DFT results

Hg3W8S16 in P-3m1 was studied in r2SCAN, where its mean atomic volume equals 21 Å^3/atom.
Within r2SCAN+rVV10, Ag2Bi2O3 in Pm, No. 6 is found to have a mean atomic volume of 18 Å^3/atom.
Cu3In2Ag in Amm2 was studied in vdW-DF-C09, where its mean atomic volume equals 16 Å^3/atom.
Within r2SCAN, CuGaAl4 in C2/m, No. 12 is found to have a mean atomic volume of 15 Å^3/atom.
Within r2SCAN+rVV10, PdIn6Sb2 in P-62m is found to have a mean atomic volume of 25 Å^3/atom.
Within PBEsol, Sc4Nb3Se in Cmmm, No. 65 is found to have a mean atomic volume of 20 Å^3/atom.
Within rVV10, Pb2H6Zn in P21/c is found to have a mean atomic volume of 15 Å^3/atom.
Within optB88-vdW, SnSi5 in P3m1, No. 156 (+3% biaxial strain in the (0001) plane) is found to have a mean atomic volume of 24 Å^3/atom.
ZrRhCu in Pnma, No. 62 was studied in r2SCAN, where its mean atomic volume equals 16 Å^3/atom.
ordered Ge0.125Si0.875 in I-42m, No. 121 was studied in r2SCAN, where its mean atomic volume equals 20 Å^3/atom.
Within PBEsol, InSbS2 in P2/m is found to have a mean atomic volume of 24 Å^3/atom.
Sn2Ge2SeSTe2 in Pm, No. 6 (at 1 GPa) was studied in r2SCAN, where its mean atomic volume equals 27 Å^3/atom.